First-principles data

[r2SCAN] Pd6Ga2B (space group No. 225): mean Bader basin volume (Pd) = 16.0 Å³, mean Bader basin volume (Ga) = 13.2 Å³, mean Bader basin volume (B) = 5.3 Å³
[r2SCAN] LaAu3Ga7 (space group No. 167): mean Bader basin volume (La) = 21.3 Å³, mean Bader basin volume (Au) = 23.9 Å³, mean Bader basin volume (Ga) = 16.2 Å³
[r2SCAN+rVV10] C13H8F2O (space group No. 15): mean Bader basin volume (C) = 10.2 Å³, mean Bader basin volume (H) = 5.7 Å³, mean Bader basin volume (O) = 17.3 Å³, mean Bader basin volume (F) = 17.0 Å³
[r2SCAN] Sc3SnC (space group No. 221): mean Bader basin volume (Sc) = 11.6 Å³, mean Bader basin volume (Sn) = 39.9 Å³, mean Bader basin volume (C) = 17.8 Å³
[r2SCAN] Mn3P4 (space group No. 12): mean Bader basin volume (Mn) = 9.7 Å³, mean Bader basin volume (P) = 16.5 Å³
[r2SCAN] CaRhSn2 (space group No. 63): mean Bader basin volume (Ca) = 14.1 Å³, mean Bader basin volume (Rh) = 23.2 Å³, mean Bader basin volume (Sn) = 25.8 Å³
[r2SCAN] Ba3Ir4Si16 (space group No. 139): mean Bader basin volume (Ba) = 23.3 Å³, mean Bader basin volume (Ir) = 24.7 Å³, mean Bader basin volume (Si) = 16.4 Å³
[r2SCAN] ScMgCu4Sn2 (space group No. 123): mean Bader basin volume (Sc) = 11.1 Å³, mean Bader basin volume (Mg) = 5.7 Å³, mean Bader basin volume (Cu) = 16.6 Å³, mean Bader basin volume (Sn) = 22.5 Å³
[r2SCAN] BaMg2Au (space group No. 63): mean Bader basin volume (Ba) = 31.8 Å³, mean Bader basin volume (Mg) = 16.3 Å³, mean Bader basin volume (Au) = 49.5 Å³
[r2SCAN] TlMnRuO6 (space group P312): mean Bader basin volume (Tl) = 15.7 Å³, mean Bader basin volume (Mn) = 6.6 Å³, mean Bader basin volume (Ru) = 9.8 Å³, mean Bader basin volume (O) = 12.0 Å³
[r2SCAN] BaMgAuGa2 (space group No. 44): mean Bader basin volume (Ba) = 26.7 Å³, mean Bader basin volume (Mg) = 7.7 Å³, mean Bader basin volume (Au) = 33.2 Å³, mean Bader basin volume (Ga) = 25.4 Å³
[r2SCAN] YScPt2Sb2 (space group No. 6): mean Bader basin volume (Y) = 15.1 Å³, mean Bader basin volume (Sc) = 11.4 Å³, mean Bader basin volume (Pt) = 26.8 Å³, mean Bader basin volume (Sb) = 27.7 Å³
[r2SCAN] Y2Co2Al (space group Immm): mean Bader basin volume (Y) = 16.5 Å³, mean Bader basin volume (Co) = 22.7 Å³, mean Bader basin volume (Al) = 17.2 Å³
[r2SCAN+rVV10] TlAg3TiTe4 (space group No. 215): mean Bader basin volume (Tl) = 36.0 Å³, mean Bader basin volume (Ag) = 26.2 Å³, mean Bader basin volume (Ti) = 12.3 Å³, mean Bader basin volume (Te) = 42.5 Å³
[r2SCAN] YScIrPd (space group No. 216): mean Bader basin volume (Y) = 13.7 Å³, mean Bader basin volume (Sc) = 10.9 Å³, mean Bader basin volume (Ir) = 28.2 Å³, mean Bader basin volume (Pd) = 22.7 Å³
[r2SCAN] Y6Ag2In (space group Immm): mean Bader basin volume (Y) = 23.3 Å³, mean Bader basin volume (Ag) = 34.2 Å³, mean Bader basin volume (In) = 47.1 Å³
[r2SCAN] La3PuS4 (space group No. 12): mean Bader basin volume (La) = 22.5 Å³, mean Bader basin volume (Pu) = 22.0 Å³, mean Bader basin volume (S) = 27.3 Å³
[r2SCAN] B2 ScZn (space group Pm-3m): mean Bader basin volume (Sc) = 12.3 Å³, mean Bader basin volume (Zn) = 24.6 Å³
[r2SCAN] Pt2CuZn4 (space group P21/c): mean Bader basin volume (Pt) = 21.2 Å³, mean Bader basin volume (Cu) = 13.8 Å³, mean Bader basin volume (Zn) = 12.7 Å³
[r2SCAN] Zr2Pd2SnGe (space group No. 6): mean Bader basin volume (Zr) = 15.1 Å³, mean Bader basin volume (Pd) = 22.4 Å³, mean Bader basin volume (Sn) = 24.9 Å³, mean Bader basin volume (Ge) = 22.2 Å³
[r2SCAN+rVV10] CsPbCuS2 (space group No. 13): mean Bader basin volume (Cs) = 39.6 Å³, mean Bader basin volume (Pb) = 27.5 Å³, mean Bader basin volume (Cu) = 17.5 Å³, mean Bader basin volume (S) = 33.8 Å³
[r2SCAN] Y2FeCoSi2 (space group No. 115): mean Bader basin volume (Y) = 16.8 Å³, mean Bader basin volume (Fe) = 13.7 Å³, mean Bader basin volume (Co) = 13.9 Å³, mean Bader basin volume (Si) = 22.4 Å³
[r2SCAN] NbPd3Al2 (space group No. 123): mean Bader basin volume (Nb) = 15.3 Å³, mean Bader basin volume (Pd) = 20.4 Å³, mean Bader basin volume (Al) = 6.1 Å³
[r2SCAN] La6RhPt2 (space group P21/c): mean Bader basin volume (La) = 30.0 Å³, mean Bader basin volume (Rh) = 29.4 Å³, mean Bader basin volume (Pt) = 36.2 Å³
[r2SCAN] lithium difluorophosphate (LiPO2F2) (space group No. 15): mean Bader basin volume (Li) = 3.1 Å³, mean Bader basin volume (P) = 2.9 Å³, mean Bader basin volume (O) = 20.0 Å³, mean Bader basin volume (F) = 17.4 Å³
[r2SCAN+rVV10] C4H6N7NaO2 (space group No. 14): mean Bader basin volume (Na) = 9.1 Å³, mean Bader basin volume (C) = 6.8 Å³, mean Bader basin volume (O) = 17.8 Å³, mean Bader basin volume (N) = 13.4 Å³, mean Bader basin volume (H) = 3.6 Å³
[r2SCAN] La4RuCu (space group No. 15): mean Bader basin volume (La) = 28.9 Å³, mean Bader basin volume (Ru) = 25.5 Å³, mean Bader basin volume (Cu) = 28.9 Å³
[r2SCAN] Hf3Pd2AuAl3 (space group No. 189): mean Bader basin volume (Hf) = 14.6 Å³, mean Bader basin volume (Pd) = 27.5 Å³, mean Bader basin volume (Au) = 31.8 Å³, mean Bader basin volume (Al) = 9.4 Å³
[r2SCAN+rVV10] CaLa3Bi2 (space group No. 115): mean Bader basin volume (Ca) = 16.5 Å³, mean Bader basin volume (La) = 31.5 Å³, mean Bader basin volume (Bi) = 46.7 Å³
[r2SCAN+rVV10] In3PTe3 (space group No. 31): mean Bader basin volume (In) = 23.6 Å³, mean Bader basin volume (P) = 30.6 Å³, mean Bader basin volume (Te) = 42.4 Å³
[r2SCAN] BiSnIrO6 (space group No. 163): mean Bader basin volume (Bi) = 17.9 Å³, mean Bader basin volume (Sn) = 10.2 Å³, mean Bader basin volume (Ir) = 11.5 Å³, mean Bader basin volume (O) = 13.4 Å³
[r2SCAN] Mg4VRh5 (space group No. 123): mean Bader basin volume (Mg) = 5.1 Å³, mean Bader basin volume (V) = 9.5 Å³, mean Bader basin volume (Rh) = 23.0 Å³